Computed values

Mg5PdAg2 (space group Pbam, #55) / r2SCAN / maximum ρλ over the transport axes 11.6 ×10⁻¹⁶ Ω m²